Calculated properties

We ran r2SCAN on Cs2PaF7 (C2/c) and found that its stiffness matrix element C$_{44}$ is 10.3 GPa, its stiffness matrix element C$_{55}$ is 19.7 GPa, its stiffness matrix element C$_{66}$ is 9.6 GPa, its stiffness matrix element C$_{15}$ is -4.2 GPa, its stiffness matrix element C$_{25}$ is 4.9 GPa and its stiffness matrix element C$_{35}$ is -3.5 GPa.